Computed values

r²SCAN predicts that La2Pd3PtSb4 in P-4m2 has a bare intraband plasma frequency ħω_p of 3.83 eV, a smallest principal Drude plasma energy ħω_p of 2.99 eV, a lowest plasmon frequency of 14.00 eV, a solar absorptance αs (opaque) of 45 %, a luminous transmittance of a 10 nm thick film of 28 % and a hyperbolic spectral bandwidth Δ(ħω) of 0.00 eV.
r²SCAN gives tetragonal Al2 In1 La2 in P4/mbm a bare intraband plasma frequency ħω_p of 2.67 eV, a smallest principal Drude plasma energy ħω_p of 2.55 eV, a lowest plasmon frequency of 12.11 eV, a −ε1/ε2 at 633 nm of 0.21, a solar absorptance αs (opaque) of 41 % and a luminous transmittance of a 10 nm thick film of 22 %.
r²SCAN gives hexagonal Ga4 La1 Zn1 in P6/mmm a bare intraband plasma frequency ħω_p of 5.36 eV, a smallest principal Drude plasma energy ħω_p of 3.75 eV, a lowest plasmon frequency of 13.34 eV, a −ε1/ε2 at 633 nm of 0.67, a solar absorptance αs (opaque) of 27 % and a luminous transmittance of a 10 nm thick film of 17 %.
r²SCAN predicts that tetragonal B1 Fe1 N1 Y1 in P4/nmm has a bare intraband plasma frequency ħω_p of 3.24 eV, a smallest principal Drude plasma energy ħω_p of 1.93 eV, a lowest plasmon frequency of 15.38 eV, a solar absorptance αs (opaque) of 54 %, a luminous transmittance of a 10 nm thick film of 38 % and a hyperbolic spectral bandwidth Δ(ħω) of 0.16 eV.
r²SCAN predicts that orthorhombic Co1 Cu1 Ga4 Sc2 in Amm2 has a bare intraband plasma frequency ħω_p of 3.64 eV, a smallest principal Drude plasma energy ħω_p of 2.66 eV, a lowest plasmon frequency of 14.72 eV, a solar absorptance αs (opaque) of 45 %, a luminous transmittance of a 10 nm thick film of 22 % and a hyperbolic spectral bandwidth Δ(ħω) of 0.00 eV.
r²SCAN predicts that tetragonal Al1 Fe2 Ga1 Ni2 Ti2 in P-4m2 has a bare intraband plasma frequency ħω_p of 3.41 eV, a lowest plasmon frequency of 16.43 eV, a solar absorptance αs (opaque) of 47 %, a luminous transmittance of a 10 nm thick film of 21 %, a hyperbolic spectral bandwidth Δ(ħω) of 0.00 eV and an interband ε2 averaged over 800–2500 nm of 28.
r²SCAN gives tetragonal Ba1 In1 Ni5 P2 in P4/mmm a bare intraband plasma frequency ħω_p of 4.17 eV, a smallest principal Drude plasma energy ħω_p of 2.53 eV, a lowest plasmon frequency of 13.19 eV, a −ε1/ε2 at 633 nm of 0.24, a solar absorptance αs (opaque) of 44 % and a luminous transmittance of a 10 nm thick film of 37 %.
r²SCAN predicts that Zr3Ru in Immm has a bare intraband plasma frequency ħω_p of 4.42 eV, a smallest principal Drude plasma energy ħω_p of 3.91 eV, a lowest plasmon frequency of 10.90 eV, a −ε1/ε2 at 633 nm of 0.04, a solar absorptance αs (opaque) of 39 % and a luminous transmittance of a 10 nm thick film of 18 %.
r²SCAN predicts that Mg2ZnIn in I4/mmm has a bare intraband plasma frequency ħω_p of 9.19 eV, a lowest plasmon frequency of 11.62 eV, a −ε1/ε2 at 633 nm of 0.76, a solar absorptance αs (opaque) of 16 %, a luminous transmittance of a 10 nm thick film of 13 % and a hyperbolic spectral bandwidth Δ(ħω) of 0.00 eV.
r²SCAN predicts that cubic Au1 Ni1 Ti1 Zn1 in F-43m has a bare intraband plasma frequency ħω_p of 4.72 eV, a lowest plasmon frequency of 13.04 eV, a solar absorptance αs (opaque) of 43 %, a luminous transmittance of a 10 nm thick film of 25 % and an interband ε2 averaged over 800–2500 nm of 29.
r²SCAN gives tetragonal Ni1 Pd1 Pt1 Ta1 in I-4m2 a bare intraband plasma frequency ħω_p of 4.24 eV, a smallest principal Drude plasma energy ħω_p of 4.07 eV, a lowest plasmon frequency of 20.81 eV, an interband threshold energy Eib of 0.47 eV, a solar absorptance αs (opaque) of 46 % and a luminous transmittance of a 10 nm thick film of 13 %.
r²SCAN predicts that hexagonal Ir2 Rh1 Y3 Zn3 in P-62m has a bare intraband plasma frequency ħω_p of 3.79 eV, a smallest principal Drude plasma energy ħω_p of 3.64 eV, a lowest plasmon frequency of 13.96 eV, a −ε1/ε2 at 633 nm of 0.10, a solar absorptance αs (opaque) of 39 % and a luminous transmittance of a 10 nm thick film of 21 %.
r²SCAN+rVV10 predicts that monoclinic Ir1 La3 N1 Se1 in P21/m has a bare intraband plasma frequency ħω_p of 2.16 eV, a smallest principal Drude plasma energy ħω_p of 1.76 eV, a lowest plasmon frequency of 12.26 eV, a solar absorptance αs (opaque) of 69 %, a luminous transmittance of a 10 nm thick film of 52 % and a hyperbolic spectral bandwidth Δ(ħω) of 0.00 eV.
r²SCAN predicts that rhombohedral Ni3 Rh1 Sc2 in R-3m has a bare intraband plasma frequency ħω_p of 3.92 eV, a lowest plasmon frequency of 9.70 eV, a −ε1/ε2 at 633 nm of 0.33, a solar absorptance αs (opaque) of 35 %, a luminous transmittance of a 10 nm thick film of 17 % and a hyperbolic spectral bandwidth Δ(ħω) of 0.00 eV.
r²SCAN gives hexagonal Bi2 Ge1 Ti6 in P-62m a bare intraband plasma frequency ħω_p of 1.49 eV, a smallest principal Drude plasma energy ħω_p of 1.43 eV, a lowest plasmon frequency of 17.44 eV, a −ε1/ε2 at 633 nm of 0.11, a solar absorptance αs (opaque) of 45 % and a luminous transmittance of a 10 nm thick film of 32 %.
r²SCAN gives CaAgZn3 in I4mm a bare intraband plasma frequency ħω_p of 6.86 eV, a smallest principal Drude plasma energy ħω_p of 6.05 eV, a lowest plasmon frequency of 10.64 eV, a −ε1/ε2 at 633 nm of 1.8, a solar absorptance αs (opaque) of 19 % and a luminous transmittance of a 10 nm thick film of 34 %.
r²SCAN gives orthorhombic Bi2 In8 Sn1 in Immm a bare intraband plasma frequency ħω_p of 5.54 eV, a smallest principal Drude plasma energy ħω_p of 5.01 eV, a lowest plasmon frequency of 11.48 eV, a −ε1/ε2 at 633 nm of 1.3, a solar absorptance αs (opaque) of 18 % and a luminous transmittance of a 10 nm thick film of 14 %.
r²SCAN predicts that face-centered cubic Tl has a bare intraband plasma frequency ħω_p of 8.93 eV, a lowest plasmon frequency of 10.23 eV, a −ε1/ε2 at 633 nm of 1.4, a solar absorptance αs (opaque) of 17 %, a luminous transmittance of a 10 nm thick film of 26 % and an interband ε2 averaged over 800–2500 nm of 17.
r²SCAN predicts that orthorhombic Ag1 In1 Sr1 Zn2 in Imm2 has a bare intraband plasma frequency ħω_p of 5.98 eV, a smallest principal Drude plasma energy ħω_p of 5.44 eV, a lowest plasmon frequency of 10.35 eV, a −ε1/ε2 at 633 nm of 1.0, a solar absorptance αs (opaque) of 28 % and a luminous transmittance of a 10 nm thick film of 34 %.
r²SCAN predicts that tetragonal Mo4 Sc3 in I4/mmm has a bare intraband plasma frequency ħω_p of 4.05 eV, a smallest principal Drude plasma energy ħω_p of 2.35 eV, a lowest plasmon frequency of 11.12 eV, a solar absorptance αs (opaque) of 41 %, a luminous transmittance of a 10 nm thick film of 17 % and a hyperbolic spectral bandwidth Δ(ħω) of 0.00 eV.
r²SCAN predicts that rhombohedral K1 N2 Pu1 in R-3m has a bare intraband plasma frequency ħω_p of 2.20 eV, a smallest principal Drude plasma energy ħω_p of 0.07 eV, a lowest plasmon frequency of 11.21 eV, a solar absorptance αs (opaque) of 69 %, a luminous transmittance of a 10 nm thick film of 75 % and a hyperbolic spectral bandwidth Δ(ħω) of 0.20 eV.
r²SCAN predicts that tetragonal As4 P1 Sn5 in I4/mmm has a bare intraband plasma frequency ħω_p of 8.40 eV, a smallest principal Drude plasma energy ħω_p of 7.90 eV, a lowest plasmon frequency of 16.10 eV, a −ε1/ε2 at 633 nm of 0.18, a solar absorptance αs (opaque) of 26 % and a luminous transmittance of a 10 nm thick film of 9 %.
r²SCAN predicts that 9R Na has a bare intraband plasma frequency ħω_p of 6.10 eV, a lowest plasmon frequency of 5.97 eV, a −ε1/ε2 at 633 nm of 14, a solar absorptance αs (opaque) of 4 %, a luminous transmittance of a 10 nm thick film of 81 % and a hyperbolic spectral bandwidth Δ(ħω) of 0.00 eV. Experimentally, Na (Im-3m) has a plasma energy of 5.91 eV (from optical plasma edge, core polarisation neglected).
r²SCAN gives orthorhombic Ba1 Ge2 Li1 in Pnma a bare intraband plasma frequency ħω_p of 2.88 eV, a smallest principal Drude plasma energy ħω_p of 0.90 eV, a lowest plasmon frequency of 11.43 eV, a solar absorptance αs (opaque) of 62 %, a luminous transmittance of a 10 nm thick film of 41 % and a hyperbolic spectral bandwidth Δ(ħω) of 0.62 eV.
r²SCAN predicts that rhombohedral As3 C1 Sc8 Te4 in R-3m has a bare intraband plasma frequency ħω_p of 2.99 eV, a smallest principal Drude plasma energy ħω_p of 2.15 eV, a lowest plasmon frequency of 17.03 eV, a solar absorptance αs (opaque) of 63 %, a luminous transmittance of a 10 nm thick film of 44 % and a hyperbolic spectral bandwidth Δ(ħω) of 0.09 eV.
r²SCAN predicts that tetragonal Hg2 In1 Zr1 in P4/mmm has a bare intraband plasma frequency ħω_p of 4.60 eV, a smallest principal Drude plasma energy ħω_p of 4.33 eV, a lowest plasmon frequency of 11.97 eV, a solar absorptance αs (opaque) of 42 %, a luminous transmittance of a 10 nm thick film of 14 % and a hyperbolic spectral bandwidth Δ(ħω) of 0.00 eV.
r²SCAN gives tetragonal La4 Mg3 Pd1 in P4/mmm a bare intraband plasma frequency ħω_p of 3.16 eV, a smallest principal Drude plasma energy ħω_p of 3.02 eV, a lowest plasmon frequency of 10.44 eV, a −ε1/ε2 at 633 nm of 0.30, a solar absorptance αs (opaque) of 40 % and a luminous transmittance of a 10 nm thick film of 29 %.
r²SCAN predicts that orthorhombic Ca6 Pd5 in Immm has a bare intraband plasma frequency ħω_p of 3.47 eV, a smallest principal Drude plasma energy ħω_p of 3.35 eV, a lowest plasmon frequency of 9.49 eV, a −ε1/ε2 at 633 nm of 1.2, a solar absorptance αs (opaque) of 33 % and a luminous transmittance of a 10 nm thick film of 47 %.
r²SCAN predicts that orthorhombic In1 Ni2 Y6 in Immm has a bare intraband plasma frequency ħω_p of 1.62 eV, a smallest principal Drude plasma energy ħω_p of 1.45 eV, a lowest plasmon frequency of 12.51 eV, a −ε1/ε2 at 633 nm of 0.29, a solar absorptance αs (opaque) of 43 % and a luminous transmittance of a 10 nm thick film of 30 %.
r²SCAN gives orthorhombic C7 Re2 Sc5 in Cmmm a bare intraband plasma frequency ħω_p of 2.97 eV, a smallest principal Drude plasma energy ħω_p of 1.15 eV, a lowest plasmon frequency of 20.55 eV, a solar absorptance αs (opaque) of 54 %, a luminous transmittance of a 10 nm thick film of 29 % and a hyperbolic spectral bandwidth Δ(ħω) of 0.06 eV.
r²SCAN gives hexagonal B2 Ca1 Ni3 in P6422 a bare intraband plasma frequency ħω_p of 1.88 eV, a smallest principal Drude plasma energy ħω_p of 1.58 eV, a lowest plasmon frequency of 14.98 eV, a solar absorptance αs (opaque) of 45 %, a luminous transmittance of a 10 nm thick film of 25 % and a hyperbolic spectral bandwidth Δ(ħω) of 0.00 eV.
r²SCAN predicts that tetragonal Hf1 Mo2 Nb1 in P4/mmm has a bare intraband plasma frequency ħω_p of 7.22 eV, a smallest principal Drude plasma energy ħω_p of 7.10 eV, a lowest plasmon frequency of 12.58 eV, a −ε1/ε2 at 633 nm of 0.34, a solar absorptance αs (opaque) of 32 % and a luminous transmittance of a 10 nm thick film of 28 %.